| formula | space group | theory | result |
|---|---|---|---|
| AlCu2Ba2F11 | P32 | r2SCAN+U | mean Bader effective charge QB of Ba 1.77 e; mean Bader effective charge QB of Cu 1.42 e; mean Bader effective charge QB of Al 2.63 e; mean Bader effective charge QB of F -0.82 e |
| Ag2SbTe | Amm2 | r2SCAN | mean Bader effective charge QB of Ag 0.07 e; mean Bader effective charge QB of Sb 0.08 e; mean Bader effective charge QB of Te -0.21 e |
| Ca5Au3 | I4/mcm | r2SCAN | mean Bader effective charge QB of Ca 1.30 e; mean Bader effective charge QB of Au -2.12 e |
| SrYbSi4N7 | P63mc | r2SCAN | mean Bader effective charge QB of Sr 1.57 e; mean Bader effective charge QB of Yb 2.07 e; mean Bader effective charge QB of Si 3.15 e; mean Bader effective charge QB of N -2.32 e |
| CuTi6P2 | P-62m | r2SCAN | mean Bader effective charge QB of Ti 1.05 e; mean Bader effective charge QB of Cu -2.15 e; mean Bader effective charge QB of P -2.07 e |
| Zn2Ca | Fd-3m | r2SCAN | mean Bader effective charge QB of Ca 1.29 e; mean Bader effective charge QB of Zn -0.65 e |
| Zn2Ru5B4 | Pbam | r2SCAN | mean Bader effective charge QB of Ru -0.10 e; mean Bader effective charge QB of Zn 0.61 e; mean Bader effective charge QB of B -0.18 e |
| PdCo2La4 | I-42d | r2SCAN | mean Bader effective charge QB of La 1.06 e; mean Bader effective charge QB of Co -1.42 e; mean Bader effective charge QB of Pd -1.40 e |
| RhInBi2O6 | P21/c | r2SCAN | mean Bader effective charge QB of Bi 1.93 e; mean Bader effective charge QB of In 1.93 e; mean Bader effective charge QB of Rh 1.36 e; mean Bader effective charge QB of O -1.19 e |
| Cd3PtO8B2 | C2/m | r2SCAN | mean Bader effective charge QB of Cd 1.39 e; mean Bader effective charge QB of Pt 1.59 e; mean Bader effective charge QB of B 2.41 e; mean Bader effective charge QB of O -1.32 e |
| KYN4H8 | C2/c | r2SCAN | mean Bader effective charge QB of K 0.84 e; mean Bader effective charge QB of Y 2.22 e; mean Bader effective charge QB of N -1.40 e; mean Bader effective charge QB of H 0.32 e |
| Pd2LaGe2 | I4/mmm | r2SCAN | mean Bader effective charge QB of La 1.62 e; mean Bader effective charge QB of Pd -0.59 e; mean Bader effective charge QB of Ge -0.21 e |
| BiNi4Mg | F-43m | r2SCAN | mean Bader effective charge QB of Mg 1.62 e; mean Bader effective charge QB of Ni -0.42 e; mean Bader effective charge QB of Bi 0.07 e |
| PdRh9Ti2 | P4/mmm | r2SCAN | mean Bader effective charge QB of Ti 1.57 e; mean Bader effective charge QB of Rh -0.34 e; mean Bader effective charge QB of Pd -0.07 e |
| KPb2LaBr8 | P2/m | r2SCAN+rVV10 | mean Bader effective charge QB of K 0.84 e; mean Bader effective charge QB of Pb 1.24 e; mean Bader effective charge QB of La 2.03 e; mean Bader effective charge QB of Br -0.67 e |
| CrFe14Al | P4/mmm | r2SCAN | mean Bader effective charge QB of Cr 0.50 e; mean Bader effective charge QB of Fe -0.13 e; mean Bader effective charge QB of Al 1.33 e |
| CuRhLa | P-6m2 | r2SCAN | mean Bader effective charge QB of La 1.54 e; mean Bader effective charge QB of Rh -1.12 e; mean Bader effective charge QB of Cu -0.42 e |
| V2HgCeO8 | I-4m2 | r2SCAN | mean Bader effective charge QB of Ce 2.50 e; mean Bader effective charge QB of Hg 1.28 e; mean Bader effective charge QB of V 2.26 e; mean Bader effective charge QB of O -1.04 e |
| CrY6O12 | R-3 | r2SCAN | mean Bader effective charge QB of Y 2.23 e; mean Bader effective charge QB of Cr 2.32 e; mean Bader effective charge QB of O -1.31 e |
| MnGeS3 | P21/c | r2SCAN+rVV10 | mean Bader effective charge QB of Mn 1.24 e; mean Bader effective charge QB of Ge 1.42 e; mean Bader effective charge QB of S -0.89 e |
| Zn4RuY2 | P4/nmm | r2SCAN | mean Bader effective charge QB of Y 1.56 e; mean Bader effective charge QB of Ru -1.01 e; mean Bader effective charge QB of Zn -0.53 e |
| AgLaRaTe3 | Cmcm | r2SCAN+rVV10 | mean Bader effective charge QB of Ag 0.01 e; mean Bader effective charge QB of Ra 1.46 e; mean Bader effective charge QB of La 1.74 e; mean Bader effective charge QB of Te -1.07 e |
| BiAg2SbTe4 | P2/m | r2SCAN+rVV10 | mean Bader effective charge QB of Ag 0.22 e; mean Bader effective charge QB of Bi 0.76 e; mean Bader effective charge QB of Sb 0.59 e; mean Bader effective charge QB of Te -0.45 e |
| Zn4Sc3Ge2 | P-62m | r2SCAN | mean Bader effective charge QB of Sc 1.49 e; mean Bader effective charge QB of Zn -0.36 e; mean Bader effective charge QB of Ge -1.51 e |